* monoclinic In₃BAsSb₃ in Pm, no. 6: r2SCAN+D3(BJ)-ATM volume of the conventional unit cell 228.9 Å³, number of atoms in the cell 8
* In6N2P2SbAs in P1: DFT-PBEsol unit cell volume (Z = 1) 278.2 Å³
* fcc iridium: GFN1-xTB (tight binding) unit cell volume 61.03 Å³, number of atoms in the cell 4
* L12 Ag₃In: DFT-r2SCAN unit-cell volume 73.36 Å³, number of atoms in the cell 4
* CsP15 in P-1: r2SCAN+rVV10 volume of the unit cell (32 atoms) 794.6 Å³
* orthorhombic PHF₂ in Pnma, no. 62: r2SCAN+D4 volume of the conventional unit cell 251.0 Å³, number of atoms in the cell 16, volume per atom 15.69 Å³
* rhombohedral RhCo in R-3m, no. 166: DFT-PBEsol unit-cell volume (hexagonal axes, 6 atoms) 73.79 Å³
* Cu7Sn in Fm-3m: DFT-r2SCAN unit-cell volume (32 atoms) 408.6 Å³
* tetragonal BaPd₂Sb₂ in P4/mmm, no. 123: DFT-r2SCAN unit cell volume (Z = 1) 129.5 Å³
* Al2AsP in P3m1: DFT-PBEsol unit cell volume 86.82 Å³, number of atoms in the cell 4
* tetragonal Ce₂ZnAs₄ in P-4m2, no. 115: DFT-PBE cell volume V (Z = 1) 158.3 Å³, volume per atom 22.61 Å³
* monoclinic Sn₂GeP₄ in P2₁/m, no. 11: DFT-r2SCAN unit cell volume (14 atoms) 384.0 Å³
* rhombohedral elemental antimony in R-3m, no. 166: DFT-PBE volume of the conventional unit cell (hexagonal axes) 190.8 Å³, number of atoms in the cell 6
* monoclinic LaCu₂Au₄ in P2₁/c, no. 14: DFT-r2SCAN volume of the unit cell (28 atoms) 513.5 Å³
* monoclinic SnGe₂Sb in C2/m, no. 12: r2SCAN+rVV10 volume of the unit cell (160 atoms) 4114 Å³
* monoclinic Ru₂NbO₆ in C2/m, no. 12: DFT-r2SCAN conventional cell volume 395.3 Å³, number of formula units Z 4
* rhombohedral SrNiCu₂ in R-3m, no. 166: WC cell volume V (hexagonal axes) 223.3 Å³, number of formula units Z 3
* tetragonal Ca₂ZrPt₇P₃ in I-4m2, no. 119: HSEsol unit cell volume (Z = 2) 435.9 Å³
* KSnSb in R3m: vdW-DF2 unit cell volume (hexagonal axes) 366.5 Å³, number of atoms in the cell 9
* tetragonal Tl₂TeBr₆ in P4/mnc, no. 128: vdW-DF2 unit cell volume 664.4 Å³, number of formula units Z 2, volume per atom 36.91 Å³
* orthorhombic LiMgAsO₄ in Pnma, no. 62: DFT-r2SCAN unit cell volume 301.6 Å³, number of formula units Z 4
* hexagonal nickel in P6₃/mmc, no. 194: DFT-PBEsol cell volume (4 atoms) 41.58 Å³
* orthorhombic TiWO₅ in Pmn2₁, no. 31: DFT-PBEsol unit cell volume (14 atoms) 182.7 Å³
* rhombohedral Th₂Co₉Ni₈ in R-3m, no. 166: DFT-r2SCAN unit-cell volume (hexagonal axes, 57 atoms) 726.2 Å³
* TiV5 in Cmmm: DFT-PBEsol cell volume V 162.1 Å³, number of atoms in the cell 12
* orthorhombic CsYMnS₃ in Cmcm, no. 63: r2SCAN+rVV10 unit-cell volume (Z = 4) 654.0 Å³, volume per atom 27.25 Å³
* tetragonal ScHfRuCo in P4mm, no. 99: DFT-r2SCAN unit cell volume 64.65 Å³, number of formula units Z 1, volume per atom 16.16 Å³
* tetragonal Pb₂Bi₂O₄Se in I4/mmm, no. 139: r2SCAN+rVV10 volume of the unit cell 342.5 Å³, number of atoms in the cell 18
* orthorhombic Zr₂Mo₆N₃ in Pmma, no. 51: DFT-r2SCAN unit-cell volume (Z = 2) 296.1 Å³, volume per atom 13.46 Å³
* MgScPd6 in P4/mmm: DFT-HSE06 unit cell volume (8 atoms) 124.6 Å³, volume per atom 15.58 Å³
* tetragonal PdSn₅As₄ in I4/mmm, no. 139: DFT-r2SCAN unit-cell volume 460.0 Å³, number of atoms in the cell 20
* LaGa2Cu3O6 in C2/m: MACE-MPA-0+D3(BJ) (machine-learned potential) unit cell volume 313.9 Å³, number of formula units Z 2, volume per atom 13.08 Å³